Simulation summary

compound & symmetry & method & result \\
\hline
RaLa2CoS5 & I4/mcm & DFT-r2SCAN & NN Co–S separation 2.27 Å; NN La–S separation 2.85 Å; NN Ra–S separation 3.43 Å \\
K3V2Br2F5 & I4/mmm & r²SCAN+U & NN V–F separation 2.05 Å; NN V–Br separation 2.66 Å; NN K–F separation 2.89 Å \\
tetragonal BaCu₂Si₂ & I4/mmm & DFT-r2SCAN & NN Cu–Si separation 2.49 Å; NN Ba–Cu separation 3.31 Å \\
tetragonal Hf₄IrCu & P4/mmm & DFT-r2SCAN & NN Hf–Ir separation 2.82 Å; NN Hf–Cu separation 2.84 Å \\
tetragonal Sn₂SbTe & I4₁/amd & r²SCAN+rVV10 & NN Sn–Sb separation 3.04 Å; NN Sn–Te separation 3.08 Å \\
cubic Zr₂MnRu & Fm3̄m & DFT-r2SCAN & NN Zr–Mn separation 2.85 Å; NN Zr–Ru separation 2.85 Å \\
ThSi2-type YSi2 & I41/amd & DFT-r2SCAN & nearest-neighbour spacing d(Si–Si) 2.34 Å; NN Y–Si separation 3.06 Å \\
cubic gadolinium oxyhydride & F4̄3m & DFT-r2SCAN & NN Gd–H separation 2.32 Å; NN Gd–O separation 2.32 Å \\
orthorhombic ZnAlF₅ & Immm & DFT-r2SCAN & NN Al–F separation 1.77 Å; NN Zn–F separation 1.90 Å \\
monoclinic Ba₂Sr₂PdAu₂ & C2/m & DFT-r2SCAN & NN Sr–Pd separation 3.06 Å; NN Ba–Pd separation 3.15 Å; nearest-neighbour spacing d(Au–Au) 3.22 Å \\
tetragonal AuSn₄Sb₅ & I4/mmm & r²SCAN+rVV10 & NN Au–Sb separation 2.77 Å; NN Sn–Sb separation 3.00 Å \\
TiMnAl2 & Cmcm & DFT-r2SCAN & NN Mn–Al separation 2.48 Å; NN Ti–Mn separation 2.71 Å \\